- Pd2NiSn [P4/mmm]: DFT-r2SCAN conventional cell volume 60.02 Å³, number of formula units Z 1
- NbMo [Pm-3m]: DFT-PBE cell volume V 33.53 Å³, number of atoms in the cell 2
- alpha-V2O5: DFT-PBEsol unit-cell volume (Z = 2) 177.9 Å³
- NbMo2 [Fmmm]: DFT-PBEsol cell volume V (12 atoms) 191.7 Å³, volume per atom 15.97 Å³
- CaIn2Se4 [Cccm]: r2SCAN+rVV10 cell volume V (Z = 4) 765.2 Å³
- TiPdSi [F-43m]: DFT-PBEsol conventional cell volume 196.2 Å³, number of atoms in the cell 12
- La2CoAlO6 [R-3]: r2SCAN+U conventional cell volume (hexagonal axes) 327.9 Å³, number of atoms in the cell 30
- In3GaSbPAs2 [Cm]: PET-MAD-S 1.6 (machine-learned potential) unit cell volume 444.0 Å³, number of formula units Z 2
- BaIrO5 [P-1]: r2SCAN+rVV10 conventional cell volume 189.0 Å³, number of formula units Z 2
- Zn4TeO7 [F-43m]: AM05 cell volume V 646.3 Å³, number of atoms in the cell 48
- HfZrSi2N4O2 [P1]: DFT-PBE unit cell volume 144.9 Å³, number of formula units Z 1
- Sc3AlC3 [Pmma]: DFT-r2SCAN cell volume V (Z = 2) 205.1 Å³, volume per atom 14.65 Å³
- Th3Si2 [P4/mbm]: DFT-r2SCAN cell volume (Z = 2) 257.2 Å³
- Ag2PtGa [F-43m]: DFT (LDA) cell volume (Z = 4) 245.9 Å³
- NaLaBr4 [P2/c]: r2SCAN+rVV10 conventional cell volume 403.2 Å³, number of atoms in the cell 12
- SrFeO4 [I41/amd]: DFT-r2SCAN volume of the conventional unit cell (24 atoms) 367.2 Å³